Calculated properties

RPBE gives Co2ZrSi2 in No. 139 (compare: elements) a volume calculated with the RPBE functional of 13.80 Å^3/atom and a RPBE formation energy of -0.767 eV atom⁻¹.
DFT (r2SCAN) predicts that VCrS4 in No. 187 has a Weiss temperature of -416 K.
DFT (r2SCAN) gives Zn7Ag5Ca in No. 44 a plasma frequency ω_p of 5.39 eV, a Fermi-surface rms average of v_F of 7.64 ×10⁵ m/s, an interconnect figure of merit ρλ of 14.1 ×10⁻¹⁶ Ω m², a minimum plasma energy ħω_p of 5.20 eV, a max. plasma freq. of 5.57 eV and a ρ_0λ along the best axis of 13.3 ×10⁻¹⁶ Ω m².
DFT (r2SCAN) predicts that Ta2AlLaO8 in No. 10 has a ΔE_f of -3.20 eV atom⁻¹.